Q: What does PBEsol+DMFT give for FePt (iron platinum) in Amm2?
A: The maximum long-time d-shell magnetic moment in the paramagnetic phase is 2.698 Bohr magnetons and the largest instantaneous d-shell magnetic moment is 2.894 Bohr magnetons.

Q: What does PBEsol+DMFT give for GaVO4 in Pnc2?
A: The maximum long-time d-shell magnetic moment in the paramagnetic phase is 0.000 Bohr magnetons and the largest instantaneous d-shell magnetic moment is 1.454 Bohr magnetons.

Q: What does PBEsol+DMFT give for a neutral V vacancy in VSnS4 in P21/c (24-atom cell)?
A: The maximum long-time d-shell magnetic moment in the paramagnetic phase is 1.628 Bohr magnetons and the largest instantaneous d-shell magnetic moment is 2.289 Bohr magnetons.

Task: estimate the PBEsol+DMFT result for Ir2RhCo4Ni in P4/mmm.
Answer: maximum long-time d-shell magnetic moment in the paramagnetic phase 0.499 Bohr magnetons, largest instantaneous d-shell magnetic moment 1.580 Bohr magnetons and quasiparticle mass enhancement 1.638